Calculated properties

- Ta5Mo (space group P-3m1): HSE03 calculated band gap 0.00 eV
- Zn2MoO4(TeO3) (space group P2_1): hybrid DFT (HSE06) calculated band gap 4.88 eV
- CoSnSb (space group Pmn21): hybrid DFT (HSE06) calculated band gap 0.00 eV
- AgAs2BiSe6, sheet: DFT (PBEsol) calculated band gap 0.70 eV